First-principles data

formula, space group, method, remark, bulk modulus [GPa], expt.
Cu7 V1, "Fm-3m, no. 225", PBEsol, -, 159, -
In3 Ta1 Ti4, "I4/mmm, no. 139", r²SCAN, -, 120, -
Ba3 Ge2 O8 Sr1, "Amm2, no. 38", rigid-ion Morse (force field), -, 109, -
C2 Ta1 Zr1, "P63/mmc, no. 194", r²SCAN, -, 281, -
Co3 Ni1 Te8, "R-3m, no. 166", r2SCAN+rVV10, -, 45, -
Nb3Ni, Pm-3n, SevenNet-l3i5 (machine-learned potential), -, 185, -
Ga1 Mg8 Rh2, "C2/m, no. 12", r²SCAN, -, 61, -
Cl4 Cu1 Ga1, "Pna21, no. 33", r²SCAN, -, 9, -
Bi1 La2 Se1, "R-3m, no. 166", r2SCAN+rVV10, -, 63, -
Ge2 Pt1, "Pnnm, no. 58", LDA, -, 140, -
Ca1 Cu3 Ni4 O12, "Im-3, no. 204", r2SCAN+U, -, 192, -
SrScSb, I4/mmm, r2SCAN+rVV10, -, 48, -
C1 Fe2 Sc2 Si2, "C2/m, no. 12", r²SCAN, -, 152, -
Al2 Cu1 Y1 Zn1, "I4mm, no. 107", HSE06, -, 89, -
B4 Ge1 O7, "Pmn21, no. 31", r²SCAN, -, 139, -
C1 Co3 Zn1, "Pm-3m, no. 221", PBEsol, -, 249, -
Co1 Fe1 Ge1 Ti1, "F-43m, no. 216", MACE-MPA-0 (machine-learned potential), -, 227, -
C3 Nb2 Sc1, "P-3m1, no. 164", r²SCAN, -, 259, -
Al1 In1 Zr1, "I41/amd, no. 141", r²SCAN, -, 100, -
Si6 Tc7 U4, "Im-3m, no. 229", r²SCAN, -, 183, -
Co8 Fe4 Ga1 Si3, "R-3m, no. 166", r²SCAN, -, 228, -
Ba3Ca4Ag4, Immm, r²SCAN, -, 23, -
Au2 Ba6 Cu1 Pt1, "R3, no. 146", r²SCAN, -, 21, -
Sb2 Se5 Sn2, "P-3m1, no. 164", r2SCAN+rVV10, -, 40, -
BaRuO4, I41/a, r²SCAN, -, 64, -
Cr1 O3 Y1, "Pnma, no. 62", r2SCAN+U, -, 207, bulk modulus 208.4 GPa
LaYCo2C2, P-4m2, r²SCAN, -, 123, -
As1 Sc1 Ti1, "P4/nmm, no. 129", r²SCAN, -, 115, -
HfPdAg, P4/nmm, r²SCAN, -, 148, -
ordered AlP0.75As0.25, "Amm2, no. 38", optPBE-vdW, -, 78, -
Cr1 Fe1 Ta2, "P4/mmm, no. 123", HSE06, doubtful, 158, -
As2 Zr1, "Pnma, no. 62", r²SCAN, -, 117, -